Compound, Symmetry, System, Theory, Remark, Result
MnNi12Sb3, P4/mmm, -, DFT-r2SCAN, -, shear elastic modulus 79 GPa; elastic modulus (E) 208 GPa
Ga1 Sc1 Zr1, P63/mmc, -, DFT-r2SCAN, -, formation energy per atom -0.5 eV/atom
Cu1 O6 Sr2 Ta1, C2/m, -, DFT-r2SCAN, -, average Bader volume of Sr 16.0 Å3; average Bader volume of Cu 8.6 Å3; average Bader volume of Ta 8.9 Å3; average Bader volume of O 13.0 Å3
Co5 Ga1 Mn6 (010) surface, Cmmm, 6.0 Å film, DFT-PBEsol, doubtful, spin polarization near the Fermi level 6.28 %
Tl3NbSe3S, R3m, -, r²SCAN+rVV10, -, in-plane (ab) hole effective mass 1.0 mₑ; hole mass parallel to the c-axis 0.39 mₑ
Ba2(SO4)2·H2O, P31, -, DFT-r2SCAN, -, formation energy per atom -2.1 eV/atom
C4 Pd1 Sc6, Cmcm, -, DFT-r2SCAN, -, bare conduction-electron plasma energy E_p 2.26 eV; minimum unscreened plasma energy over polarizations 0.15 eV; lowest plasmon excitation energy 12.16 eV; absorptance averaged over the solar spectrum in the opaque limit 53 %; luminous transmittance of a 10 nm thick film 28 %; hyperbolic bandwidth 0.32 eV
Co1 Gd1 K1 O3, Cmcm, -, r²SCAN+U, -, formation energy per atom -2.3 eV/atom
Cs2 Mg1 Sn1 Te4, I-42m, "temperature: 300, mass of: Cs, mass: 204.4", "Boltzmann equation in r²SCAN+rVV10, with Cs's mass set to 204.4", -, "wave-like tunneling fraction of the lattice thermal conductivity at 300 K from the Boltzmann transport equation in r2SCAN with the mass of one element altered 5.12 %; 4-phonon to total scattering rate ratio τ_4ph⁻¹/τ_tot⁻¹ for heat-carrying modes with one element's mass rescaled (phonon BTE, r2SCAN, 300 K) 10.4 %; phonon mean free path at 50% cumulative lattice thermal conductivity at 300 K (BTE, r2SCAN, one element's mass changed) 13.9 nm; a-axis lattice thermal conductivity κ_lat at 300 K with mass substitution on one element (r2SCAN, phonon BTE) 0.72 W m-1 K-1; phonon thermal conductivity along the b axis at T = 300 K from r²SCAN Boltzmann transport calculations with the mass of one atomic species modified 0.72 W m-1 K-1; c-axis lattice thermal conductivity at 300 K from the Boltzmann transport equation in r2SCAN with the atomic mass of one element altered 1.45 W m-1 K-1"
Cr1 In1 Te4, C2/m, -, r²SCAN+rVV10, -, ρλ along the worst axis 32.0 ×10⁻¹⁶ Ω m²
C17H16O2, P21, -, r²SCAN+rVV10, -, E above hull 160 meV/atom; cohesive energy (E_coh) 5.11 eV/atom; density ρ 1.36 g/cm3
Mg1 Sn3, P4/mmm, -, DFT-r2SCAN, -, DOS near E_F (about ±0.4 eV) 0.445 states/eV per atom; highest Γ-point phonon frequency of the simulation cell 145.5 cm⁻¹